DFT-r2SCAN run on Ga5Rh6Ge (Cmmm, orthorhombic) finished: E_above_hull = 54 meV per atom, atomisation energy per atom = 4.87 eV atom⁻¹, DOS(EF) = 0.36 per eV per atom, γ_band = 10.2 mJ/(mol K²), volumetric mass density = 10.53 g/cm^3